Simulation summary

Task: estimate the r2SCAN meta-GGA result for monoclinic Al2BiInS6 (space group C2/c) (remark: without LO-TO splitting).
Answer: highest phonon wavenumber at q = 0 (without LO–TO splitting) 463 cm-1

Q: What does DFT (PBEsol) give for tetragonal BaCl4Fr2 (space group I4/mmm) (remark: without LO-TO splitting)?
A: The highest phonon wavenumber at q = 0 (without LO–TO splitting) is 227 cm-1.

Q: What does DFT (PBEsol) give for monoclinic Br4CsK2Rb (space group P2/m) (remark: without LO-TO splitting)?
A: The highest phonon wavenumber at q = 0 (without LO–TO splitting) is 122 cm-1.

Q: What does r2SCAN meta-GGA give for triclinic F2Ge2O3 (space group P-1) (remark: without LO-TO splitting)?
A: The highest phonon wavenumber at q = 0 (without LO–TO splitting) is 897 cm-1.

Q: What does r2SCAN meta-GGA give for trigonal Al5AsInSb5 (space group P3m1) (+1.5% biaxial strain in the (11-20) plane) (remark: without LO-TO splitting)?
A: The highest phonon wavenumber at q = 0 (without LO–TO splitting) is 349 cm-1.

Task: estimate the r2SCAN meta-GGA result for monoclinic As2O12SZr2 (space group Cc) (remark: without LO-TO splitting).
Answer: highest phonon wavenumber at q = 0 (without LO–TO splitting) 1194 cm-1

Q: What does SevenNet-l3i5 (machine-learned potential) give for monoclinic CsS2V (space group C2/c) (-1% uniaxial strain along [010]) (remark: without LO-TO splitting)?
A: The highest phonon wavenumber at q = 0 (without LO–TO splitting) is 452 cm-1.

Task: estimate the r2SCAN meta-GGA result for HfSn(BO3)2 (space group R-3) (remark: has imaginary modes; without LO-TO splitting).
Answer: highest phonon wavenumber at q = 0 (without LO–TO splitting) 1246 cm-1

Q: What does SevenNet-l3i5 (machine-learned potential) give for orthorhombic CdMg2O8Pt2Zn (space group Imm2) (remark: without LO-TO splitting)?
A: The highest phonon wavenumber at q = 0 (without LO–TO splitting) is 631 cm-1.

Task: estimate the r²SCAN+rVV10 result for Rb5CuO2Te (space group P4/mmm) (remark: without LO-TO splitting).
Answer: highest phonon wavenumber at q = 0 (without LO–TO splitting) 628 cm-1

Q: What does PET-MAD-S 1.6 (machine-learned potential) give for hexagonal Al3Ge2Mg3Pd (space group P-62m) (remark: without LO-TO splitting)?
A: The highest phonon wavenumber at q = 0 (without LO–TO splitting) is 331 cm-1.

Task: estimate the DFT (PBEsol) result for rhombohedral Cd5PbSSe5 (space group R3) (remark: without LO-TO splitting).
Answer: highest phonon wavenumber at q = 0 (without LO–TO splitting) 245 cm-1